Computed values

Task: estimate the r2SCAN result for famatinite (Cu3SbS4).
Answer: ε2 at 0.5 eV excluding the intraband (Drude) term 15, ε2 at 0.75 eV excluding the intraband (Drude) term 18, ε2 at 1 eV excluding the intraband (Drude) term 11, ε2 at 1.25 eV excluding the intraband (Drude) term 7.4, ε2 at 1.5 eV excluding the intraband (Drude) term 5.2 and ε2 at 2 eV excluding the intraband (Drude) term 5.7

Q: What does r²SCAN with HSE06 band edges give for a Sr3Sb electrode on SiO2 (remark: a learned potential made the glass; doubtful)?
A: The EF − Ev at the interface is 6.45 eV.

Task: estimate the r2SCAN result for Rh2InGa (P4/mmm).
Answer: Rh 4d PDOS at EF (states/eV/Rh atom) 0.44, In 5s PDOS at EF (states/eV/In atom) 0.009, In 5p PDOS at EF (states/eV/In atom) 0.15, Ga 4s PDOS at EF (states/eV/Ga atom) 0.049 and Ga 4p PDOS at EF (states/eV/Ga atom) 0.16

Q: What does PBEsol give for tetragonal KNbO3 (under uniaxial strain of -2% in the [001] direction)?
A: The wavenumber of the lowest-lying optical phonon at the Brillouin zone centre (negative if imaginary) is -165.6 cm^-1, the mean electronic dielectric constant ε∞ is 6.058, the direction-averaged n(0) is 2.461 and the birefringence (ne − no) is -0.140.
Measurements on unstrained KNbO3 (Amm2) find an electronic permittivity of 4.69 and a refractive index of 2.2 (single crystal, at 633 nm). Measurements on unstrained KNbO3 (orthorhombic, Amm2) find a size of the birefringence of 0.1323 (single crystal, at 1064 nm).

Task: estimate the r2SCAN result for Mn6Co5Ir (Immm).
Answer: plasma energy ħω_p 3.72 eV, root mean square (RMS) electron velocity on the Fermi surface 3.00 ×10⁵ m/s, interconnect figure of merit ρλ 11.9 ×10⁻¹⁶ Ω m², min. plasma freq. 3.62 eV, ωp,max 3.83 eV and electrical resistivity times electron mean free path (ρ·λ) for transport along the best axis 11.4 ×10⁻¹⁶ Ω m²

Task: estimate the r²SCAN+rVV10 result for USb2O6 (C2/m).
Answer: single-crystal elastic constant C44 34.4 GPa, single-crystal elastic constant C55 33.8 GPa, single-crystal elastic constant C66 72.1 GPa, single-crystal elastic constant C15 -9.5 GPa, single-crystal elastic constant C25 5.1 GPa and single-crystal elastic constant C35 14.9 GPa

Task: estimate the MACE-MPA-0 (machine-learned potential) result for HfSn2 (Cmcm) (-2.25% (001) biaxial strain).
Answer: strain energy per atom 8.746 meV atom⁻¹ and average in-plane stress (σxx + σyy)/2 (tensile > 0) -2.743 GPa

Q: What does r²SCAN with spin–orbit coupling give for wurtzite CuI (P63mc)?
A: The intrinsic a-axis thermopower at 900 K is -594 μV K⁻¹ and the Seebeck coefficient Sc of the undoped material at 900 K is -663 μV K⁻¹.

Task: estimate the r2SCAN result for YRhIrB2 (I-4m2).
Answer: 4d-projected electron count per Y site in the occupied bands 1.9, occupied Y 4d band centre relative to EF -3.25 eV, 4d-projected electron count per Rh site in the occupied bands 8.1, occupied Rh 4d band centre relative to EF -3.77 eV, 5d-projected electron count per Ir site in the occupied bands 7.8 and occupied Ir 5d band centre relative to EF -4.03 eV

Q: What does r2SCAN give for ZnBe4Te5 (P3m1)?
A: The modulus of rigidity is 37 GPa and the elastic modulus (E) is 92 GPa.

Task: estimate the r²SCAN+rVV10 result for Al2Te5 (C2/c).
Answer: mass density 4.79 g/cc, ΔE vs. competing phases 17 meV atom⁻¹ and cohesive energy per atom 3.23 eV/atom

Q: What does r²SCAN+rVV10 and r²SCAN give for InAlSe3 (Cmc21)?
A: The largest longitudinal component of the piezoelectric stress tensor in any direction is 0.28 C m⁻², the absolute value of the hydrostatic piezoelectric charge coefficient is 1.3 pC/N, the square of the maximum thickness-mode electromechanical coupling factor is 0.6 %, the largest effective transverse piezoelectric coefficient of a clamped film is 0.17 C m⁻² and the maximum thin-film energy harvesting figure of merit is 0.31 GPa.

Task: estimate the r2SCAN result for VSi2 on InGaP2(110).
Answer: interfacial energy per unit area (γ_int) 1.61 J/m^2

Task: estimate the PBE0 result for a neutral I vacancy (V_I) (site 3 of 4) in I (C2) (calculated in a cell of 24 atoms).
Answer: computed maximum bandgap in the neighbourhood of the Fermi energy 1.577 eV, computed gap between the highest occupied and lowest unoccupied levels 0.577 eV, total magnetization of the cell 1 μ_B and maximum site-projected spin moment 0.194 μ_B
In experiments on undoped I (Cmce), the band gap is 1.35 eV (electrical and photoconductivity measurements).

Task: estimate the r2SCAN result for MgSbH (P2/m).
Answer: distance between the nearest magnesium and hydrogen atoms 1.90 Å and distance between the nearest magnesium and antimony atoms 2.96 Å

Q: What does r2SCAN give for Ba2CaTa2O8 (R-3m)?
A: The mean electronic dielectric constant ε∞ is 3.452, the direction-averaged n(0) is 1.858 and the birefringence (ne − no) is 0.057.

Task: estimate the r2SCAN result for Rb2TlInO4 (P2/m) (ε_biax = +2% in the (010) plane, all other strains zero).
Answer: wavenumber of the lowest-lying optical phonon at the Brillouin zone centre (negative if imaginary) 65.43 cm^-1, mean electronic dielectric constant ε∞ 4.248 and direction-averaged n(0) 2.061

Q: What does r2SCAN give for Bi2(SeO3)3 (P21/c)?
A: The √⟨u²⟩ per Cartesian component for Bi at 298 K is 0.104 Å, the √⟨u²⟩ per Cartesian component for Se at 298 K is 0.103 Å and the √⟨u²⟩ per Cartesian component for O at 298 K is 0.126 Å.

Q: What does r²SCAN+rVV10 give for HfZnP (Pm)?
A: The enthalpy of formation is -0.92 eV/atom.

Q: What does r2SCAN give for tetragonal Na3PS4 (P-421c) (remark: signs depend on the cell's orientation)?
A: The electrooptic constant r63 is 2.56 pm/V and the electrooptic constant r41 is 2.05 pm/V.

Q: What does r²SCAN+rVV10 give for ZrTa2SnSe8 (P2/m) (under uniaxial strain of -1% in the [010] direction)?
A: The mean atomic volume is 24.6 Å^3/atom.

Q: What does r²SCAN+rVV10 give for SrAuSb (P63/mmc)?
A: The volume-normalized absorption cross section of a small nanosphere in water (400–700 nm) is 13 μm²/μm³ and the volume-normalized absorption cross section of a small nanosphere in water (700–1350 nm) is 2.1 μm²/μm³.

Q: What does r2SCAN give for MgPt2Ag (P4/mmm)?
A: The distance between the nearest magnesium and platinum atoms is 2.81 Å and the distance between the nearest platinum and silver atoms is 2.81 Å.

Q: What does r2SCAN give for Cr2ZrS4 (C2/m)?
A: The modulus of rigidity is 45.4 GPa, the elastic modulus (E) is 113 GPa, the lateral contraction ratio ν is 0.25, the mass density is 4.13 g/cc, the bulk modulus −V(∂P/∂V) is 74.7 GPa and the universal elastic anisotropy (AU) is 0.29.

Q: What does r2SCAN give for Sr4AgSn3 (Pmm2)?
A: The Sr 4d PDOS at EF (states/eV/Sr atom) is 0.34, the Ag 4d PDOS at EF (states/eV/Ag atom) is 0.048, the Sn 5s PDOS at EF (states/eV/Sn atom) is 0.019 and the Sn 5p PDOS at EF (states/eV/Sn atom) is 0.42.

Task: estimate the r²SCAN+rVV10 result for C9H24Al2N2 (P2/c).
Answer: 2p-projected electron count per N site in the occupied bands 3.2, DOS-weighted average of E − E_VBM over occupied N 2p states -4.52 eV, 1s-projected electron count per H site in the occupied bands 0.8, DOS-weighted average of E − E_VBM over occupied H 1s states -5.13 eV, 3p-projected electron count per Al site in the occupied bands 1.2 and DOS-weighted average of E − E_VBM over occupied Al 3p states -2.44 eV

Task: estimate the HSE06 result for Cu(SeO2)2(AsF6)2 (C2).
Answer: computed Eg (direct) 3.99 eV

Task: estimate the r2SCAN result for YScAs2 (R-3m).
Answer: enthalpy of formation -1.71 eV/atom

Task: estimate the r2SCAN result for A-type Lu2O3 (P-3m1) (at 300 K).
Answer: median phonon mean free path for heat conduction 12 nm, median velocity of the phonons responsible for heat conduction 3.0 km s⁻¹ and median relaxation time of heat-carrying phonons 4.5 ps

Task: estimate the r2SCAN result for RhPd5 (Cmmm).
Answer: average Bader charge of Rh 0.14 e and average Bader charge of Pd -0.03 e

Q: What does TM give for La2Ni (C2/m) (remark: doubtful: it includes the strain energy of another functional's geometry)?
A: The enthalpy of formation is -0.14 eV/atom.

Q: What does r2SCAN give for RbMn(CN)3 (P21/c)?
A: The Curie temperature TC is 97 K, the mean-field estimate of the ordering temperature is 141 K, the energy width of the spin-wave spectrum is 85 meV, the spin wave stiffness D is 171 meV Å² and the exchange stiffness parameter is 1.0 pJ/m.